First-principles data

Task: estimate the AM05 result for KZnAs (No. 186).
Answer: unit cell volume 175.4 Å³ and number of formula units Z 2

Task: estimate the GAM result for Si₂Ge (No. 96).
Answer: unit cell volume (12 atoms) 231.0 Å³

Task: estimate the r2SCAN+rVV10 result for GaAl₂ (No. 129).
Answer: unit cell volume 97.74 Å³ and number of atoms in the cell 6

Task: estimate the MACE-MPA-0 (machine-learned potential) result for P₂SSe₂ (No. 71).
Answer: unit cell volume (10 atoms) 210.7 Å³

Task: estimate the PBEsol result for CeY3Ag2 (P4/mmm).
Answer: unit cell volume 148.2 Å³ and number of atoms in the cell 6

Task: estimate the r2SCAN result for Pd₂AuSn₄ (No. 12).
Answer: unit cell volume 310.6 Å³ and number of formula units Z 2

Task: estimate the PBEsol result for CuAlW₂O₈ (No. 3).
Answer: unit cell volume (12 atoms) 124.2 Å³

Q: What does r2SCAN give for Mn2Ni8Ga3Al2Si (R3m)?
A: The unit cell volume (hexagonal axes, 48 atoms) is 563.0 Å³.

Q: What does r2SCAN+U give for Fe₉O₁₀ (No. 2)?
A: The unit cell volume (Z = 1) is 198.4 Å³.

Task: estimate the r2SCAN result for AlTa₂O₆ (No. 136).
Answer: unit cell volume (18 atoms) 192.4 Å³

Task: estimate the r2SCAN result for TaNb₂W (No. 123).
Answer: unit cell volume (4 atoms) 69.52 Å³

Task: estimate the WC result for In₃Al₂N₅ (No. 166).
Answer: unit cell volume (hexagonal axes) 333.3 Å³, number of formula units Z 3 and volume per atom 11.11 Å³

Task: estimate the SevenNet-l3i5 (machine-learned potential) result for copper(I) hexafluoroantimonate (CuSbF₆) (No. 148).
Answer: unit cell volume (hexagonal axes, Z = 3) 383.6 Å³ and volume per atom 15.98 Å³

Task: estimate the MACE-MPA-0+D3(BJ) (machine-learned potential) result for ordered Hf₀.₇₅Zr₀.₂₅Se₂ (No. 164).
Answer: unit cell volume 288.6 Å³, number of atoms in the cell 12 and volume per atom 24.05 Å³

Q: What does r2SCAN+rVV10 give for ZrTiTe (No. 129)?
A: The unit cell volume (Z = 2) is 139.1 Å³.

Task: estimate the PET-OMAD-S (machine-learned potential) result for Ag2CaNI (P4/mmm).
Answer: unit cell volume (Z = 1) 97.00 Å³ and volume per atom 19.40 Å³

Task: estimate the SevenNet-l3i5+D3(BJ) (machine-learned potential) result for CSi₃O₈ (No. 156).
Answer: unit cell volume 182.6 Å³ and number of atoms in the cell 12

Task: estimate the r2SCAN result for In₂LiGe (No. 216).
Answer: unit cell volume (16 atoms) 351.2 Å³

Task: estimate the r2SCAN result for ZnGaN2 (P3m1).
Answer: unit cell volume 928.7 Å³ and number of atoms in the cell 76

Q: What does vdW-DF-cx give for ferric selenite (Fe₂(SeO₃)₃) (No. 176)?
A: The unit cell volume is 392.3 Å³ and the number of atoms in the cell is 28.

Task: estimate the r2SCAN result for LuSeH (No. 187).
Answer: unit cell volume 46.41 Å³ and number of formula units Z 1

Q: What does r2SCAN give for Lu₃Ti₁₃C₈ (No. 166)?
A: The unit cell volume (hexagonal axes) is 2089 Å³ and the number of formula units Z is 6.

Task: estimate the HSE06 result for copper(I) tetracyanoborate (CuBC₄N₄) (No. 215).
Answer: unit cell volume 161.1 Å³, number of formula units Z 1 and volume per atom 16.11 Å³

Q: What does PBE give for Nowotny–Juza lithium zinc phosphide?
A: The unit cell volume is 189.8 Å³ and the number of formula units Z is 4.

Task: estimate the PET-OMATPES (a learned potential that was trained on r2SCAN), at its own relaxed structure and not DFT's result for BeAl6O10 (P21/c).
Answer: unit cell volume (Z = 8) 1174 Å³ and volume per atom 8.630 Å³

Task: estimate the r2SCAN result for IrCoGe₂Si₂ (No. 166).
Answer: unit cell volume (hexagonal axes, Z = 3) 267.3 Å³

Q: What does r2SCAN give for Zr2Co3Be (R-3m)?
A: The unit cell volume (hexagonal axes) is 245.2 Å³, the number of atoms in the cell is 18 and the volume per atom is 13.62 Å³.

Q: What does PET-OMat-S (machine-learned potential) give for Sc₂AlN₃ (No. 164)?
A: The unit cell volume (6 atoms) is 63.00 Å³.

Task: estimate the r2SCAN+rVV10 result for HfTaSe₃Te (No. 156).
Answer: unit cell volume 149.4 Å³ and number of formula units Z 1

Q: What does SevenNet-0 (machine-learned potential) give for TiZr4N5 (Immm)?
A: The unit cell volume is 236.5 Å³, the number of formula units Z is 2 and the volume per atom is 11.82 Å³.

Q: What does r2SCAN+rVV10 give for Bi₂Mn₂Te₅ (No. 164)?
A: The unit cell volume is 272.5 Å³, the number of formula units Z is 1 and the volume per atom is 30.28 Å³.

Q: What does HSE06 give for CuAu-I In₀.₅Al₀.₅As?
A: The unit cell volume (4 atoms) is 102.0 Å³.